## lithium metaaluminate (LiAlO2) [Aem2, no. 39]
SOGGA11-X results
remark: doubtful: it includes the strain energy of another functional's geometry
energy per atom referenced to the I-42d atomic arrangement: 94.74 meV per atom